{"compound": "ordered CdSe0.2Te0.8", "space_group": "#82", "method": "PET-MAD-S 1.6+D3(BJ) (machine-learned potential)", "mean atomic volume [Å³/atom]": 33}
{"compound": "Au3Pd4Fe2", "space_group": "#12", "method": "r2SCAN meta-GGA", "compression modulus [GPa]": 169}